DFT results

r2SCAN+rVV10 predicts that MgCd7Se8 [F-43m] has a highest AO figure of merit for longitudinal acoustic waves of 10.04 10⁻¹⁵ s³/kg, a largest Brillouin scattering figure of merit n⁷p²/ρv of 5.5 10⁻⁹ m² s/kg, a pressure coefficient of the mean refractive index of -5.15 10⁻³ per GPa and a maximum stress-optic constant C of 33.31 per TPa.
r2SCAN+rVV10 gives Zn<sub>4</sub>TeS<sub>3</sub> [Pmn2<sub>1</sub>] a highest AO figure of merit for longitudinal acoustic waves of 1.79 10⁻¹⁵ s³/kg, a largest Brillouin scattering figure of merit n⁷p²/ρv of 68.7 10⁻⁹ m² s/kg, a pressure coefficient of the mean refractive index of 1.00 10⁻³ per GPa and a maximum stress-optic constant C of 15.5 per TPa.